We ran r²SCAN on LiZn2AlS4 (P-42m) and found that its unit cell volume (Z = 1) is 155.4 Å³ and its volume per atom is 19.42 Å³.
When Ho3ONSe2 (C2/m) is calculated with r2SCAN+rVV10, the unit cell volume is 560.6 Å³, the number of formula units Z is 4 and the volume per atom is 20.02 Å³.
We ran PBEsol on Sn5Pb3O12 (P1) and found that its unit cell volume (Z = 1) is 292.4 Å³.
When Pb2CdTe3 (P-3m1) is calculated with WC, the cell volume is 189.1 Å³ and the number of atoms in the cell is 6.
We ran PBEsol on Pt2CuGa (P4/mmm) and found that its unit cell volume (4 atoms) is 55.14 Å³.
We ran r²SCAN on Ti3Nb2Cr2 (C2/m) and found that its conventional cell volume (Z = 2) is 217.6 Å³.
We ran r²SCAN on Ti2Ni2GeSi (Pmc21) and found that its volume of the conventional unit cell is 160.0 Å³ and its number of formula units Z is 2.
When CoSeS (P213) is calculated with r²SCAN, the volume of the conventional unit cell is 186.0 Å³ and the number of formula units Z is 4.
We ran r²SCAN on K2LaRuO6 (Fm-3m) and found that its cell volume V (40 atoms) is 611.6 Å³ and its volume per atom is 15.29 Å³.
We ran PBEsol on Al5AsSb4 (R3m) and found that its volume of the unit cell (hexagonal axes) is 840.8 Å³ and its number of atoms in the cell is 30.
We ran PBEsol on AgSb (Cmcm) and found that its cell volume V (8 atoms) is 174.6 Å³ and its volume per atom is 21.82 Å³.
When TiTaGe2Si2 (C2) is calculated with PBEsol, the unit-cell volume is 178.0 Å³ and the number of formula units Z is 2.
When ordered Ta0.5Nb0.5N (Imm2) is calculated with RPBE, the unit cell volume (8 atoms) is 88.89 Å³.
When Mg2Pt3Al (Cmmm) is calculated with PBEsol, the cell volume V is 358.9 Å³ and the number of formula units Z is 4.
When MnPdAu4Ni6 (Pmm2) is calculated with MACE-MPA-0 (machine-learned potential), the volume of the conventional unit cell (12 atoms) is 168.9 Å³.
When BiSb (P63mc) is calculated with rSCAN, the unit cell volume is 168.5 Å³ and the number of atoms in the cell is 4.
We ran PBE on BaCdFeH6 (F-43m) and found that its cell volume is 402.4 Å³ and its number of atoms in the cell is 36.
We ran r2SCAN+U on Sr3Fe3TaSi2O14 (P321) and found that its cell volume is 308.9 Å³ and its number of formula units Z is 1.
We ran PET-MAD-S 1.6 (machine-learned potential) on ScSr2VO6 (P4/mmm) and found that its volume of the unit cell (Z = 1) is 123.7 Å³ and its volume per atom is 12.37 Å³.
We ran PBEsol on RhSn4 (I41/acd) and found that its unit cell volume is 911.1 Å³ and its number of atoms in the cell is 40.
When Ca3Cd2As4 (C2/m) is calculated with PET-OMat-S (machine-learned potential), the conventional cell volume is 444.3 Å³ and the number of formula units Z is 2.
We ran r²SCAN on LaRhGe2 (Cmcm) and found that its volume of the conventional unit cell is 330.9 Å³ and its number of atoms in the cell is 16.
We ran MACE-MPA-0+D3(BJ) (machine-learned potential) on ZnTe (F-43m) and found that its conventional cell volume is 229.1 Å³ and its number of formula units Z is 4.
We ran PBEsol on IrCoGe2 (P21) and found that its unit cell volume (Z = 2) is 107.3 Å³.
When Ca7NiSc16Se32 (C2/m) is calculated with r²SCAN, the volume of the unit cell (112 atoms) is 2799 Å³.
We ran rVV10 on ordered TiS0.75Se0.75Te0.5 (P3m1) and found that its unit cell volume is 277.9 Å³ and its number of atoms in the cell is 12.
We ran r²SCAN on Pt4MgGa5 (Cm) and found that its conventional cell volume (Z = 2) is 330.6 Å³ and its volume per atom is 16.53 Å³.
We ran PET-OMAD-S (machine-learned potential) on ordered LuSe0.25S0.75 (Pm-3m) and found that its unit cell volume is 157.7 Å³ and its number of atoms in the cell is 8.
When RbIF6 (R-3m) is calculated with PBEsol, the volume of the unit cell (hexagonal axes) is 456.1 Å³ and the number of formula units Z is 3.
When Ca2Au12Zn5 (R-3m) is calculated with r²SCAN, the volume of the conventional unit cell (hexagonal axes) is 1052 Å³, the number of atoms in the cell is 57 and the volume per atom is 18.45 Å³.
When La2NiTiO6 (R-3) is calculated with r2SCAN+U, the unit cell volume (hexagonal axes) is 363.3 Å³ and the number of formula units Z is 3.
We ran r2SCAN+U on Cr2UO6 (P-31m) and found that its conventional cell volume (Z = 1) is 100.4 Å³ and its volume per atom is 11.15 Å³.